Computed values

Calculations on the (10-11) Dy5Tl3 surface [P63/mcm, hexagonal] (top layer Dy, then DyTl) with r2SCAN yield a scalar surface stress ½ Tr f (positive if tensile) of 0.6 N/m.
Calculations on the (010) YPSe3S surface [P-1, triclinic] (top layer a half layer of S, then Y) with r2SCAN+rVV10 yield an E_surf of 0.30 J/m2.
Calculations on MgSc2O4 [Fd-3m, cubic] with r2SCAN yield a ρ_calc of 3.54 g/cm³, a formation energy ΔE_cp relative to the most competing phases of 45 meV atom⁻¹ and an atomization energy per atom of 6.58 eV atom⁻¹.
Calculations on free carriers (electrons) in cubic strontium chloride with HSE06 with spin–orbit coupling yield a thermoelectric power (TEP) at 900 K with doping of 1e+18 per cubic centimetre of -639 μV/K, a thermoelectric power (TEP) at 900 K with doping of 1e+19 per cubic centimetre of -444 μV/K, a thermoelectric power (TEP) at 900 K with doping of 1e+20 per cubic centimetre of -266 μV/K and a thermoelectric power (TEP) at 900 K with doping of 1e+21 per cubic centimetre of -123 μV/K.
With HISS, we obtain for the (001) surface of BaTiO3 [C2/c] (11.9 Å film) a calculated E_g (direct) of 6.040 eV. Measurements on bulk BaTiO3 (tetragonal, P4mm) find a smallest direct gap of 3.13 eV (single crystal, 298 K, from k^2 extrapolation, optical absorption edge).
Calculations on YHgTc2O8 [P-3m1, trigonal] with r2SCAN+rVV10 yield a density of states at the Fermi level of 0.38 per eV per atom.
Calculations on the skutterudite IrAs3(100)/cubic NaCl(100) interface with r2SCAN+rVV10 with HSE06 band edges yield a ΔE_v (IrAs3 relative to NaCl) of 2.79 eV and a ΔE_c (IrAs3 relative to NaCl) of -3.17 eV.
Calculations on GaSiAs [Imm2, orthorhombic] with AFQMC on cohesion (against r2SCAN+rVV10) yield a ΔE_coh (AFQMC − DFT) of -0.09 eV atom⁻¹.